Compound  Symmetry  Method  Unit cell volume [Å³]  Number of atoms in the cell
ScAgGa  Cmcm, #63  DFT (r2SCAN)  221.0  12